Simulation summary

Formula & Symmetry & Functional & Result \\
\hline
La2Ce3PuN6 & C2/m & DFT (r2SCAN) & unit cell volume 403.7 Å³; number of formula units Z 2; volume per atom 16.82 Å³ \\
CsLi₂Bi & Pmmn, orthorhombic & PET-MAD-S 1.6 (machine-learned potential) & unit cell volume (Z = 2) 270.8 Å³; volume per atom 33.85 Å³ \\
TlInP₂Se₆ & P-1, triclinic & vdW-DF2 & unit cell volume 613.0 Å³; number of atoms in the cell 20 \\
HfSnSe₄ & P-1, triclinic & r²SCAN+D3(BJ) & unit cell volume 157.8 Å³; number of formula units Z 1; volume per atom 26.29 Å³ \\
KGaS2 & I4/mcm & hybrid DFT (HSE06) & unit cell volume 378.9 Å³; number of formula units Z 4 \\
Ba2GeTe4 & P21/m & PET-OMat-S (machine-learned potential) & unit cell volume (14 atoms) 553.8 Å³ \\
SnWO₅ & Pmc2₁, orthorhombic & PET-OMAD-S (machine-learned potential) & unit cell volume (14 atoms) 221.1 Å³ \\
MnFeSi & Pnma, orthorhombic & DFT (r2SCAN) & unit cell volume 146.9 Å³; number of atoms in the cell 12 \\
TaWO5 & Amm2 & DFT-PBEsol & unit cell volume (14 atoms) 188.9 Å³ \\
L21 Co₂TiSn & - & HSE06+D3 & unit cell volume (Z = 4) 214.4 Å³ \\
CaHf₅Pd & C2/m, monoclinic & DFT (r2SCAN) & unit cell volume 3223 Å³; number of atoms in the cell 140; volume per atom 23.02 Å³ \\
Cs₂SiF₆ & Fm-3m, cubic & hybrid DFT (HSE06) & unit cell volume 733.7 Å³; number of atoms in the cell 36 \\
Zr₂Sb & I4/mmm, tetragonal & optPBE-vdW & unit cell volume 276.0 Å³; number of formula units Z 4; volume per atom 23.00 Å³ \\
Nb₅Cu & Cmmm, orthorhombic & DFT-PBEsol & unit cell volume (12 atoms) 198.4 Å³ \\
HfN & P-6m2, hexagonal & RPBE & unit cell volume 24.68 Å³; number of formula units Z 1 \\
NiCO₃ & P6₃22, hexagonal & hybrid DFT (HSE06) & unit cell volume 92.80 Å³; number of formula units Z 2; volume per atom 9.280 Å³ \\
SnMgTe₂ & P3m1, trigonal & rVV10 & unit cell volume 286.0 Å³; number of atoms in the cell 8 \\
BaAuGa & P2₁3, cubic & DFT-PBEsol & unit cell volume 328.8 Å³; number of formula units Z 4 \\
Sc3GaO6 & P1 & DFT (r2SCAN) & unit cell volume (Z = 2) 228.2 Å³ \\
La₆ZnIn₅ & Cmmm, orthorhombic & DFT-PBEsol & unit cell volume (Z = 2) 693.9 Å³ \\
VB₃ & C2/m, monoclinic & DFT (r2SCAN) & unit cell volume 123.3 Å³; number of atoms in the cell 16 \\
Ti₆Si₂C & P-62m, hexagonal & DFT (r2SCAN) & unit cell volume 126.8 Å³; number of formula units Z 1 \\
Ba2Mn2Rh2As3P & C2 & DFT-PBEsol & unit cell volume 398.0 Å³; number of formula units Z 2 \\
CeCoIrSi₂ & I-4m2, tetragonal & DFT (r2SCAN) & unit cell volume (10 atoms) 163.0 Å³ \\